DFT results

Within r²SCAN shifted to the HSE06 gap + spin-orbit coupling, Sr4PbO5 (I4) is found to have a n(E ⊥ c) at 589 nm of 2.16 and a refractive index n_c at 589 nm of 2.21.
InAl3(BO3)4 (R32, #155) was studied in r²SCAN shifted to the HSE06 gap, where its n(E ⊥ c) at 589 nm equals 1.78 and its refractive index n_c at 589 nm equals 1.70.
ScSbSe3 (P21/m, #11) was studied in r²SCAN+rVV10 shifted to the HSE06 gap, where its refractive index at 589 nm nearly normal to the ab plane equals 3.36, its index of refraction at 589 nm along a principal axis tilted 3° from a equals 3.83 and its b-axis refractive index at 589 nm equals 3.95.
Within r²SCAN+U shifted to the HSE06 gap, the yttrium nickel manganese oxide Y4NiMn3O12 (P-1, #2) is found to have a refractive index at 589 nm in a direction 37° from the b axis of 2.55, an index of refraction at 589 nm along a principal axis tilted 39° from a of 2.68 and a refractive index (589 nm, 12° from c) of 3.06.
TiC5H5Cl3 (P21/m, #11) was studied in r²SCAN+rVV10 shifted to the HSE06 gap, where its refractive index (589 nm, 41° from c) equals 1.92, its b-axis refractive index at 589 nm equals 1.92 and its index of refraction at 589 nm along a principal axis tilted 13° from a equals 1.94.
Within r²SCAN+rVV10 shifted to the HSE06 gap, C18H20N2O4S2 (P-1, #2) is found to have a refractive index (589 nm, 47° from c) of 1.57, an index of refraction at 589 nm along a principal axis tilted 19° from a of 1.86 and a refractive index at 589 nm in a direction 36° from the b axis of 2.10.
Within r²SCAN+U shifted to the HSE06 gap, LiFeGeO4 (Imma) is found to have a n (E ∥ a, λ = 589 nm) of 1.96, a b-axis refractive index at 589 nm of 2.02 and a refractive index n_c at 589 nm of 1.99.
SrSbS3 (C2/m, #12) was studied in r²SCAN+rVV10 shifted to the HSE06 gap, where its b-axis refractive index at 589 nm equals 2.98, its refractive index at 589 nm nearly normal to the ab plane equals 3.10 and its index of refraction at 589 nm along a principal axis tilted 3° from a equals 3.66.